Calculations on a B-on-Si substitution next to a Sn-on-Ge substitution (B_Si–Sn_Ge) in zinc blende Si0.5Ge0.5 (alloy with ordered site occupancy) with hybrid DFT (HSE06) (remark: B_Si–Sn_Ge(-1) can rearrange into a lower defect) yield a total spin moment for q = -1 of 0 Bohr magnetons.
With hybrid DFT (HSE06), we obtain for Ba2RhOF6 (Cc) a calculated bandgap energy of 1.83 eV.
With r²SCAN with spin–orbit coupling, we obtain for Pd2MnSi (Cmcm) a Pd orbital moment for magnetization along the c axis of 0.005 Bohr magnetons.
With DFT-PBEsol, we obtain for AuInS2 (gold indium sulfide) (R-3m) (ε_[0001] = +1%, uniaxial) a calculated lowest direct bandgap of 0.875 eV.
Calculations on Ag2HgSnTe4 (silver mercury tin telluride) (Fmm2) with DFT-PBEsol yield a calculated bandgap energy of 0.00 eV.
Calculations on Mg2Zn2S3Te (Amm2) (P = 4 GPa) with hybrid DFT (HSE06) yield a lowest optical phonon frequency at Γ (imaginary shown as negative) of 46.45 1/cm.
Calculations on a Eu-on-Ge substitution (Eu_Ge) in ordered GeSe0.75S0.25 (P-1) (2i site at (0.24, 0.87, 0.38), under the growth conditions most favorable for the defect) with r²SCAN+rVV10 with HSE06 band edges yield an E_f(q = 0, E_F = E_VBM) of 0.52 eV.
With r²SCAN+rVV10 with HSE06 band edges, we obtain for RbNdO2(0001) on top of ZnO(10-10) (remark: 4f levels left out) a valence-band offset (RbNdO2 minus ZnO) of 1.84 eV and a conduction-band offset (RbNdO2 minus ZnO) of 4.11 eV.
With r²SCAN+U+rVV10, we obtain for RbMnPuCl6 (rubidium manganese plutonium chloride) (P-31c) a calculated E_g^SOC of 0.92 eV.
With DFT (r2SCAN), we obtain for intermetallic Ca5LaAg6 (Cmmm) a reflectivity at 450 nm of 54 %, a reflectivity at 550 nm of 58 %, a reflectivity at 633 nm of 48 % and a reflectivity at 650 nm of 45 %.
With DFT (r2SCAN), we obtain for the (11-20) surface of TiS (P-6m2) a surface formation energy of 1.78 J/m².
With r²SCAN+rVV10, we obtain for melt-quenched amorphous Zr26.2W5.4O68.5 (remark: a learned potential made the glass) a mass density of 5.73 g/cm3.